Compound  Space group  System  Theory  Formation energy (E_F = E_g/2) [eV]
Ca5Ga6O14  Cmc21  Ga on Ca's site, site 8b at 0.16 0.4 0.5, in the growth that favours it most  r²SCAN with HSE06 band edges  0.52
K2Ge(IO3)6  R-3, #148  germanium-site arsenic (As_Ge), Δμ from equilibrium with the host's decomposition products  r²SCAN with HSE06 band edges  0.90